Computed values

Pb5O4S (P4/nmm, #129) by r²SCAN+rVV10 → cell volume V (20 atoms) 429.2 Å³
B20 CoGe by PBE → unit cell volume 99.80 Å³, number of formula units Z 4
BaSb2O6 (P-31m, #162) by PET-OMat-S (machine-learned potential) → unit cell volume 147.7 Å³, number of atoms in the cell 9
Ta2SnPbS4 (R3m, #160) by r²SCAN+rVV10 → cell volume (hexagonal axes, 24 atoms) 514.1 Å³